| Crystal | Space group | Method | Formation energy [eV per atom] |
|---|---|---|---|
| GaHf₂Zr₃ | P-6m2, hexagonal | PET-OMat-S (machine-learned potential) | -0.1 |